First-principles data

Zn2CrN3 (Cmc21, no. 36) by r²SCAN -> unit cell volume (24 atoms) 271.4 Å³
ZnGeO3 (C2/c, no. 15) by SevenNet-l3i5 (machine-learned potential) -> unit cell volume 501.8 Å³, number of formula units Z 8
FrLiHgS2 (I-4m2) by r²SCAN -> unit cell volume (Z = 2) 267.5 Å³
MnFeNi6 (Pmm2, no. 25) by MEAM (force field) -> unit cell volume 90.45 Å³, number of atoms in the cell 8
D022 VAl3 (I4/mmm) by PET-OMat-S (machine-learned potential) -> unit cell volume (Z = 2) 117.7 Å³
LiMgN (R-3m) by r2SCAN+rVV10 -> unit cell volume (hexagonal axes, Z = 6) 185.2 Å³
Zr2TaB6 (P6/mmm, no. 191) by PBEsol -> unit cell volume 87.11 Å³, number of atoms in the cell 9, volume per atom 9.679 Å³
NaAlSnTe2Se2 (C2) by PET-OMat-S (machine-learned potential) -> unit cell volume 483.2 Å³, number of formula units Z 2
BaMg2AuZn (I4mm) by HSEsol+SOC -> unit cell volume (10 atoms) 250.7 Å³
SrBiSbO6 (P312, no. 149) by r2SCAN+rVV10 -> unit cell volume (Z = 1) 135.5 Å³, volume per atom 15.06 Å³
ilmenite-type ZnSiO3 (R-3) by r²SCAN -> unit cell volume (hexagonal axes) 268.9 Å³, number of formula units Z 6
U2Mo (P6/mmm) by LDA -> unit cell volume 51.87 Å³, number of formula units Z 1
ScPt2Sn (P63/mmc, no. 194) by r²SCAN -> unit cell volume (8 atoms) 149.1 Å³, volume per atom 18.64 Å³
CuMgZn10S11Cl (Pmc21) by r2SCAN+rVV10 -> unit cell volume 942.7 Å³, number of formula units Z 2, volume per atom 19.64 Å³
Au3Cu (Pmmn, no. 59) by MACE-MPA-0 (machine-learned potential) -> unit cell volume 134.2 Å³, number of atoms in the cell 8
LaCu5Al7 (Imm2, no. 44) by r²SCAN -> unit cell volume (26 atoms) 393.9 Å³
ZnZr6Cl12 (R-3, no. 148) by r²SCAN -> unit cell volume (hexagonal axes, Z = 3) 1407 Å³
K7Ba5Cu7O12 (Cm) by r2SCAN+U -> unit cell volume 1216 Å³, number of atoms in the cell 62
In5AlSb6 (Immm, no. 71) by PBE -> unit cell volume (24 atoms) 661.1 Å³
Mg6Pt2Ag (P-3m1, no. 164) by SCAN+rVV10 -> unit cell volume (9 atoms) 153.6 Å³
CsRbK2Lu4P4O2 (Amm2, no. 38) by PBEsol -> unit cell volume 692.8 Å³, number of formula units Z 2
LaAu5 (P6/mmm, no. 191) by optB88-vdW -> unit cell volume 130.9 Å³, number of formula units Z 1
Mg2YAg3 (P4/mmm) by HSE12s -> unit cell volume 123.8 Å³, number of formula units Z 1
SnCd4SeTe4 (R3m) by PBEsol -> unit cell volume (hexagonal axes, Z = 3) 1038 Å³, volume per atom 34.62 Å³
Ge6S3Se2Te (Cm, no. 8) by PET-OMAD-S (machine-learned potential) -> unit cell volume 522.6 Å³, number of formula units Z 2
Ba3In2As4 (C2/c) by r2SCAN+rVV10 -> unit cell volume 1154 Å³, number of formula units Z 4
Sc5Pt26Te10 (I4) by r²SCAN -> unit cell volume 1671 Å³, number of formula units Z 2, volume per atom 20.38 Å³
La3SnO (Pm-3m, no. 221) by r²SCAN -> unit cell volume (5 atoms) 129.1 Å³
Hf2ZrTiO8 (Pm) by PET-MAD-S 1.6 (machine-learned potential) -> unit cell volume 135.2 Å³, number of formula units Z 1
CrNi5 (P-62m, no. 189) by PBEsol -> unit cell volume (Z = 1) 62.49 Å³
AuF2 (Immm) by rev-vdW-DF2 -> unit cell volume (6 atoms) 97.89 Å³
GeSi5 (Imm2, no. 44) by PBEsol -> unit cell volume 246.6 Å³, number of atoms in the cell 12